DFT results

| Formula | Symmetry | Theory | Remark | Result |
|---|---|---|---|---|
| cubic ScTiFe4 | F-43m, cubic | AM05 | doubtful | net magnetic moment 5.45 μB/formula unit |
| monoclinic Ru2VO4F2 | P21/c, monoclinic | r2SCAN+U | - | magnetic moment 0.00 μB per formula unit |